First-principles data

## ZrTiMoO6 (space group Cm), in the unit cell of HfZrMoO6
DFT-LDA results
maximum local spin moment: 1.438 μ_B

## SrYAlS4 (space group P21/m)
r2SCAN meta-GGA results
bandgap pressure coefficient α_P: -64.3 meV/GPa
calculated band-gap deformation potential dE_g/d ln V: 2.69 eV
calculated a_V (lowest direct gap): 1.11 eV
inverse volume compressibility: 41.8 GPa

## C7H6O3S (space group P21/c)
r²SCAN+rVV10 results
mean Bader charge on carbon atoms: 0.38 e
mean Bader charge on hydrogen atoms: 0.09 e
mean Bader charge on oxygen atoms: -1.16 e
mean Bader charge on sulfur atoms: 0.30 e

## Ca3SnTe4 (space group P4/mmm)
r²SCAN+rVV10 results
average QTAIM atomic volume of Ca: 14.8 Å³
average QTAIM atomic volume of Sn: 25.6 Å³
average QTAIM atomic volume of Te: 46.6 Å³

## CuC10N2H6I4Cl2 (space group P-1)
r²SCAN+rVV10 results
Cu local moment: 0.58 μ_B
N local moment: 0.05 μ_B
Cl local moment: 0.10 μ_B

## SrRhGa4 (space group Pmma)
r2SCAN meta-GGA results
resistivity at 300 K with current parallel to a: 35 μΩ cm
ρ_b(300 K): 24 μΩ cm
c-axis resistivity at 300 K: 46 μΩ cm

## LaOsSi3 (space group I4mm), biaxially strained by -3% in the (001) plane
r2SCAN meta-GGA results
lowest optical phonon frequency at Γ (imaginary shown as negative): 128.1 1/cm

## rock-salt CaO (space group Fm-3m), (100) surface
r²SCAN+rVV10 results
surface electron affinity χ from a semilocal functional: 0.26 eV
semilocal ionisation potential IP = E_vac − E_V: 4.42 eV
measured: CaO (Fm-3m): surface electron affinity 1 eV